[r²SCAN] As₂Nb₃ in P4/m: unit cell volume = 344.9 Å³, number of atoms in the cell = 20
[HSE] Cu2NbVO6 in R3: unit cell volume (hexagonal axes, Z = 3) = 328.5 Å³
[r²SCAN] ClHg₃I₂P in Pm: unit cell volume (Z = 1) = 226.6 Å³
[DFT-LDA] bcc Sb: unit cell volume = 52.03 Å³, number of atoms in the cell = 2, volume per atom = 26.02 Å³
[HSE] S₂ScZn in R3̄m: unit cell volume (hexagonal axes) = 211.0 Å³, number of formula units Z = 3
[HSE] AgIrS₂ in P3̄m1: unit cell volume = 70.31 Å³, number of formula units Z = 1, volume per atom = 17.58 Å³
[PET-OMat-S (machine-learned potential)] Y4Hf3 in I4/mmm: unit cell volume = 384.9 Å³, number of atoms in the cell = 14, volume per atom = 27.49 Å³
[GGA-PBE] CNNb₂ in P3m1: unit cell volume = 54.76 Å³, number of formula units Z = 1
[GGA-PBEsol] AgCo₇Ta₄ in C2/m: unit cell volume = 307.1 Å³, number of atoms in the cell = 24
[rigid-ion Morse (force field)] ZrGe3O8 in C222: unit cell volume = 269.7 Å³, number of formula units Z = 2
[r2SCAN+rVV10] C₁₀H₆Br₂Cl₂CuI₂N₂ in C2/c: unit cell volume = 1590 Å³, number of formula units Z = 4
[SOGGA] Br₃CsPb in Cmcm: unit cell volume = 736.4 Å³, number of formula units Z = 4
[HSEsol] BaO₆SeSrZn in F4̄3m: unit cell volume = 471.2 Å³, number of formula units Z = 4
[r²SCAN] Ca₂O₆SrW in R3̄: unit cell volume (hexagonal axes, 30 atoms) = 426.0 Å³
[HSE] NiPt₂Sc in P4/mmm: unit cell volume (Z = 1) = 59.30 Å³
[r2SCAN+rVV10] LiAg2AsSe4 in I-4: unit cell volume (16 atoms) = 394.4 Å³, volume per atom = 24.65 Å³